Calculated properties

1. TcO(SO4) (Cmc21): r²SCAN net magnetic moment 0.00 μB/formula unit
2. NaLiMn4O8 (Pmmn): PBE+U (remark: another spin order may be lower) magnetic moment 14.0 μB per formula unit
3. ThScFe2C2 (P-4m2): r²SCAN net magnetic moment per formula unit 0.00 μB
4. CsLaAu2Sb2 (P63/mmc): r²SCAN magnetic moment 0.00 μB per formula unit
5. Mn3PtRu2Sb3 (P3m1): DFT-LDA (remark: another spin order may be lower) total spin moment 8.66 μB per formula unit
6. ThPS (P4/nmm): r²SCAN magnetic moment 0.00 μB/formula unit
7. MnNi6As (Fm-3m): r²SCAN magnetic moment 6.89 μB/formula unit
8. LaGaSi (I41md): r²SCAN total spin moment 0.00 μB per formula unit
9. anhydrous calcium sulfate (CaSO4) (I222): PBE0 net magnetic moment per formula unit 0.00 μB
10. Li2CdI4 (I-42m): r2SCAN+rVV10 net moment 0.00 μB/formula unit
11. BaCuF6 (R-3m): HSE net magnetic moment 1.00 μB/formula unit
12. CoFePt2 (I-4m2): AM05 (remark: not the ground state) magnetic moment 1.86 μB per formula unit
13. WReS3Te (P3m1): PBE+D3(BJ) magnetic moment 0.17 μB per formula unit
14. CsAgPaS3 (Cmcm): r2SCAN+rVV10 net magnetic moment 0.00 μB per formula unit
15. skutterudite SrRu4Sb12: r²SCAN magnetic moment per formula unit 0.00 μB
16. In4Sb3P (Pmm2): HSE net moment per formula unit 0.00 μB
17. BiInO4 (P-421m): r²SCAN total magnetic moment 0.00 μB per formula unit
18. TcIn15Al16Sb31Se (Cm): r2SCAN+rVV10 net magnetic moment 0.00 μB per formula unit
19. Zr2Zn (I4/mmm): r²SCAN magnetic moment 0.00 μB per formula unit
20. CaY3CuAu3Si4 (P-6m2): r²SCAN magnetic moment 0.00 μB per formula unit
21. Na3LiGe2O6 (P1): r²SCAN net magnetic moment per formula unit 0.00 μB
22. NiPd5Cd2 (I4/mmm): GGA-PBEsol (remark: another spin order may be lower) magnetic moment per formula unit 1.08 μB
23. AcAs (Fm-3m): HSE net moment 0.00 μB per formula unit
24. TaVGe2 (Pbam): r²SCAN total spin moment per formula unit 0.1 μB